First-principles data

compound & symmetry & method & remark & highest-frequency Γ mode without LO–TO splitting [cm-1] \\
\hline
CaPbTe$_{2}$ & P4/mmm, no. 123 & PBEsol & without LO-TO splitting & 155 \\